First-principles data

CsKNaSb (F-43m, No. 216), element: Na by PBEsol, harmonic -> one-dimensional root mean square displacement of sodium atoms at 298 K (PBEsol) 0.228 Å